First-principles data

With r2SCAN+D3(BJ), we obtain for AsP (space group R3m) a cell volume V (hexagonal axes, Z = 3) of 112.4 Å³ and a volume per atom of 18.74 Å³.
Calculations on rhombohedral rubidium hexafluorotantalate (space group R-3m) with r2SCAN meta-GGA yield a cell volume V (hexagonal axes, 24 atoms) of 416.5 Å³ and a volume per atom of 17.35 Å³.